- Mg-Zn-Al compound Mg2ZnAl3 (R-3m, #166): r2SCAN field gradient Vzz (Mg) -0.37 ×10²¹ V/m², field gradient's asymmetry (Mg) 0.00, quadrupole coupling size (Mg) 1.79 MHz, highest NQR line (Mg) 0.538 MHz, field gradient Vzz (Zn) -1.98 ×10²¹ V/m², field gradient's asymmetry (Zn) 0.00
- LaB2C(0 2 1) surface (Pbam, #55): r2SCAN surface energy 1.27 J/m²